zinc silicon nitride (ZnSiN2) (No. 156), -1% isotropic strain within the (0001) plane by PBEsol+U -> hole mass (harmonic mean over directions) 0.727 m_e, energy relative to the unstrained cell 3.095 meV/atom, mean in-plane stress, positive in tension -4.482 GPa